{"formula": "hexagonal Ru1 Si2 Zr6", "sg": "P6̄2m", "xc": "HSE", "cell volume V [Å³]": 175.7, "number of atoms in the cell": 9}
{"formula": "trigonal Ga1 N2 Y1", "sg": "P3m1", "xc": "GGA-PBE", "cell volume V (4 atoms) [Å³]": 60.53, "volume per atom [Å³]": 15.13}
{"formula": "InGaSe2", "sg": "P63mc", "xc": "PET-MAD-S 1.6+D3(BJ) (machine-learned potential)", "cell volume V [Å³]": 215.0, "number of atoms in the cell": 8}
{"formula": "monoclinic C3 Cd2", "sg": "C2/m", "xc": "r²SCAN", "cell volume V (10 atoms) [Å³]": 150.1}
{"formula": "orthorhombic C2 Mo1 W1", "sg": "Imm2", "xc": "PET-MAD-S 1.6 (machine-learned potential)", "cell volume V [Å³]": 167.4, "number of formula units Z": 4}
{"formula": "orthorhombic Hf1 Lu1 Pt2", "sg": "Pmmn", "xc": "r²SCAN+rVV10", "cell volume V (Z = 2) [Å³]": 155.1, "volume per atom [Å³]": 19.39}
{"formula": "trigonal Au1 Se1 Te1", "sg": "P3m1", "xc": "r²SCAN+rVV10", "cell volume V (3 atoms) [Å³]": 69.36}
{"formula": "orthorhombic S1 Sc3 Se2", "sg": "Immm", "xc": "HSE12s", "cell volume V (12 atoms) [Å³]": 231.2}
{"formula": "In4Al2S9", "sg": "P21", "xc": "r²SCAN+rVV10", "cell volume V (30 atoms) [Å³]": 722.1}
{"formula": "trigonal C2 Cr2 Nb1", "sg": "P3̄m1", "xc": "GGA-PBEsol", "cell volume V [Å³]": 50.55, "number of formula units Z": 1, "volume per atom [Å³]": 10.11}
{"formula": "tetragonal Br6 K1 Rb1 Se1", "sg": "I4̄m2", "xc": "MACE-MPA-0 (machine-learned potential)", "cell volume V [Å³]": 633.6, "number of atoms in the cell": 18, "volume per atom [Å³]": 35.20}
{"formula": "rhombohedral zinc telluride", "sg": "R3m", "xc": "GGA-PBEsol", "cell volume V (hexagonal axes, 6 atoms) [Å³]": 167.5}